Calculated properties

Crystal	Symmetry	System	Method	Seebeck coefficient with 10¹⁹ holes per cm³ at 300 K by AMSET [μV/K]	Peak power factor with holes at 300 K by AMSET [μW/(cm K²)]	Peak power factor with holes at 300 K by AMSET along the best axis [μW/(cm K²)]	Ratio of the best axis's peak power factor with holes at 300 K by AMSET to the worst axis's at that doping	Peak figure of merit with holes at 300 K for an assumed lattice
Cu2S2Se2SiZn	P1, triclinic	temperature: 300, bands: hse06, carriers: holes, doping: 19	AMSET without the carriers' screening of phonons (r²SCAN's bands fitted to HSE06's, with spin-orbit coupling)	291	9.0	11.8	1.5	0.18